- trigonal AlGa4ScSb6 in P3m1: DFT (r2SCAN) unit cell volume (Z = 1) 360.4 Å³
- BaSi in Cmcm: PET-OMat-S (machine-learned potential) unit cell volume (8 atoms) 255.6 Å³
- MnGeBO5 in Pnnm: r²SCAN+U unit cell volume 330.6 Å³, number of atoms in the cell 32, volume per atom 10.33 Å³
- Li2AgAlN2 in Pmn21: PET-OMat-S (machine-learned potential) unit cell volume 128.5 Å³, number of atoms in the cell 12
- monoclinic In2AlSe2S2 in C2/m: r²SCAN+D3(BJ) unit cell volume (Z = 2) 303.1 Å³
- Nb5Ge2B in I4/mcm: DFT (r2SCAN) unit cell volume 497.3 Å³, number of formula units Z 4, volume per atom 15.54 Å³
- cubic mercury(II) telluride in F-43m: PBEsol+D3(BJ) unit cell volume (8 atoms) 266.2 Å³
- anti-CdCl2-type dicesium oxide: AM05 unit cell volume (hexagonal axes) 321.4 Å³, number of formula units Z 3, volume per atom 35.71 Å³
- monoclinic SnAlGaMgAs4 in Pc: r²SCAN+rVV10 unit cell volume (16 atoms) 397.6 Å³, volume per atom 24.85 Å³
- cubic molybdenum mononitride in F-43m: DFT-LDA unit cell volume 94.87 Å³, number of atoms in the cell 8, volume per atom 11.86 Å³
- trigonal Pt2ZrSSe5 in P3m1: rev-vdW-DF2 unit cell volume 196.1 Å³, number of atoms in the cell 9
- orthorhombic Cu2Ru in Cmcm: r²SCAN+SOC unit cell volume (Z = 4) 149.0 Å³
- hexagonal Al5NiLa3 in P-62m: DFT-LDA unit cell volume (9 atoms) 193.6 Å³
- InAlSe2 in Cc: DFT (PBEsol) unit cell volume 412.8 Å³, number of formula units Z 4
- rhombohedral B2Al2Sb3As in R3m: DFT (PBE) unit cell volume (hexagonal axes) 547.9 Å³, number of formula units Z 3, volume per atom 22.83 Å³
- monoclinic NiMo3W2 in Cm: MACE-MPA-0 (machine-learned potential) unit cell volume (12 atoms) 183.0 Å³, volume per atom 15.25 Å³
- monoclinic SnPb4Se5 in C2/m: hybrid DFT (HSE06) unit cell volume 579.2 Å³, number of formula units Z 2
- orthorhombic fluorotribromomethane in Pnma: PET-MAD-S 1.6+D3(BJ) (machine-learned potential) unit cell volume 511.1 Å³, number of atoms in the cell 20, volume per atom 25.55 Å³
- tetragonal SnNiCaGe2 in I4mm: SevenNet-l3i5 (machine-learned potential) unit cell volume (10 atoms) 205.2 Å³
- cubic Ga4Co3 in Im-3m: DFT (r2SCAN) unit cell volume (Z = 2) 181.2 Å³
- InGa5Al2P8 in I-4: GFN1-xTB (tight binding) unit cell volume 719.6 Å³, number of formula units Z 2
- rhombohedral TaNa7O6 in R3: DFT (r2SCAN) unit cell volume (hexagonal axes, Z = 3) 542.7 Å³
- Mg3Au4Zn in P4/mmm: DFT (r2SCAN) unit cell volume 136.0 Å³, number of formula units Z 1
- tetragonal Pd2HfSi2 in I4/mmm: DFT (PBEsol) unit cell volume 153.8 Å³, number of formula units Z 2